First-principles data

omega-hafnium metal; r2SCAN meta-GGA; mean Bader basin volume (Hf): 22.1 Å³
(110)-oriented monoclinic In2GeSe4 surface (space group #12); r²SCAN+rVV10; surface energy: 0.37 J/m²
Pd8Sn2As (space group P4/mmm), 119Sn Mössbauer spectrum; r2SCAN meta-GGA; isomer shift against CaSnO3 or SnO2 (Sn): 1.64 mm/s; quadrupole splitting (Sn): 0.06 mm/s; field gradient Vzz (Sn): -0.77 ×10²¹ V/m²; field gradient's asymmetry (Sn): 0.00
TiNb4C4 (space group I4/m); vdW-DF3-opt1; density of states within about 0.4 eV of the Fermi level: 0.435 states/eV per atom
orthorhombic SnGeO4 (space group #65), point defect V_Sn[0], Sn-rich chemical potentials; r2SCAN meta-GGA; change of net moment: 0.0 μB
tetragonal Fe2CaP2 (space group #139); r2SCAN meta-GGA; elastic constant (C11): 165 GPa; elastic constant (C12): 38.8 GPa; elastic constant (C13): 39.9 GPa; elastic constant (C33): 57.0 GPa; elastic constant (C44): 33.0 GPa; elastic constant (C66): 68.8 GPa
Hf–Al–Si–Zr–O–N glass (28.6 at.% Hf, 5.3 at.% Al, 1.9 at.% Si, 1.9 at.% Zr, 41.8 at.% O and 20.6 at.% N); r²SCAN+rVV10 (remark: a learned potential made the glass); electronic dielectric constant: 5.14; static dielectric constant: 21.0
AcRhTeO6 (space group P312); r2SCAN meta-GGA; nearest neighbours (Te–O): 1.94 Å; nearest neighbours (Rh–O): 2.04 Å; nearest neighbours (Ac–O): 2.52 Å
monoclinic PdCoAs6 (space group #12); r2SCAN meta-GGA; resistivity times mean free path along worst axis: 33.9 ×10⁻¹⁶ Ω m²; spin polarisation of current: 22 %
monoclinic InTl2Rb3Cl6 (space group #12); HSE06 hybrid DFT; theoretical least direct gap: 3.88 eV; theoretical band gap with spin-orbit coupling: 3.65 eV; theoretical least direct gap with spin-orbit coupling: 3.76 eV
hexagonal V5Ge3C (space group #193); r2SCAN meta-GGA; states at the Fermi level per eV per atom of its element (V 3d): 0.97; states at the Fermi level per eV per atom of its element (Ge 4s): 0.008; states at the Fermi level per eV per atom of its element (Ge 4p): 0.075; states at the Fermi level per eV per atom of its element (C 2p): 0.089
SrSiVBiO8 (space group P3); mBEEF; formation energy: -2.21 eV per atom
orthorhombic SiNBr (space group #61); rev-vdW-DF2; density: 3.54 g/cm³; energy above competing phases: 8 meV/atom
tetragonal Ag5Ti2 (space group #139); r2SCAN meta-GGA; volume: 17.2 Å³ per atom
trigonal AgIrCs2H6 (space group #164); r2SCAN meta-GGA; electron mass (in the ab plane): 0.94 m_e; electron mass (along c): 1.1 m_e
ZrP2Se7 (space group Fddd); HSE06 hybrid DFT; theoretical least direct gap: 1.89 eV; theoretical band gap with spin-orbit coupling: 1.72 eV
monoclinic Cr2CoSe4 (space group #12); r2SCAN meta-GGA; net magnetic moment: 0.00 μB per atom
orthorhombic Al6Rh5Ru (space group #71); r2SCAN meta-GGA; shear modulus: 128 GPa; Young's modulus: 321 GPa; Poisson ratio: 0.25; density: 8.17 g/cm³; hydrostatic bulk modulus: 217 GPa; universal anisotropy index: 0.00
tetragonal AgCu4Sc5 (space group #123); r2SCAN meta-GGA; bulk modulus: 95 GPa
orthorhombic WTiZr (space group #74); r2SCAN meta-GGA; states at the Fermi level: 1.26 per eV per atom
monoclinic HgMg2Te3 (space group #9), point defect Ni_Mg, at (0, 0.08, 0), Wyckoff 4a; r²SCAN+rVV10 with HSE06 band edges; transition level above valence band (+1/0): 0.25 eV; transition level below conduction band (+1/0): 1.83 eV; transition level above valence band (0/-1): 1.38 eV; transition level below conduction band (0/-1): 0.69 eV
tetragonal Al4GaRh5 (space group #123); r2SCAN meta-GGA; absorption of a small sphere in water (400 to 700 nm): 17 μm²/μm³; absorption of a small sphere in water (700 to 1350 nm): 7.5 μm²/μm³
tetragonal Ti2LaSrO6 (space group #121); r²SCAN+U; unscreened plasma energy of free electrons: 2.66 eV; least unscreened plasma energy over polarisations: 2.58 eV; lowest plasmon: 1.22 eV; width of clear window above plasmon: 2.98 eV; sunlight absorbed by an opaque piece: 77 %; daylight through a 10 nm film: 93 %
monoclinic Zn2MoO7Te (space group #4), point defect O_i, at the allowed chemical potentials that minimize its formation energy; r²SCAN with HSE06 band edges (remark: further charges may be stable); formation energy with Fermi level in mid gap: 1.84 eV
triclinic C4H6O2S2 (space group #2); r²SCAN+rVV10; energy above hull: 133 meV/atom; cohesive energy: 4.42 eV/atom; density: 1.72 g/cm³
(130)-oriented orthorhombic GaTa3N surface (space group #63); r2SCAN meta-GGA (remark: on (130), next to Ta); barrier to splitting adsorbed H2O in r2SCAN: 0.48 eV; energy of H2O's fragments side by side in r2SCAN: -1.84 eV; transition-state energy for splitting H2O in r2SCAN: -0.31 eV
Na2PbNiO4 (space group P2/m), temperature: 300; HSE06 hybrid DFT (remark: without scattering by spins); lattice thermal conductivity in its best direction at 300 K by the Boltzmann equation in HSE06: 6.95 W/(m K); mean lattice thermal conductivity with one isotope of each element at 300 K by the Boltzmann equation in HSE06: 5.33 W/(m K); lattice thermal conductivity along a at 300 K by the Boltzmann equation in HSE06: 5.62 W/(m K); lattice thermal conductivity along b at 300 K by the Boltzmann equation in HSE06: 6.95 W/(m K); lattice thermal conductivity along c at 300 K by the Boltzmann equation in HSE06: 3.71 W/(m K)
monoclinic Ga4In2AsPSb4 (space group #8); GGA-PBEsol; formation energy: -0.08 eV per atom
Ba3B6O11(OH)2 (space group Pc); r2SCAN meta-GGA; nearest neighbours (H–O): 0.98 Å; nearest neighbours (B–O): 1.33 Å; nearest neighbours (Ba–O): 2.70 Å
rhombohedral Sc4YLiS8 (space group #160); r2SCAN meta-GGA; hole mass (in the ab plane): 1.3 m_e; hole mass (along c): 2.7 m_e
Au2AlGaSSe3 (space group P1), on the lattice of Ag2AlGaSSe3; r2SCAN meta-GGA; mean distance to the nearest neighbour: 2.357 Å; mean distance from the Au site to its 4 nearest neighbours: 2.789 Å
rhombohedral NpOBr (space group #166); r²SCAN+rVV10; formation energy: -2.86 eV per atom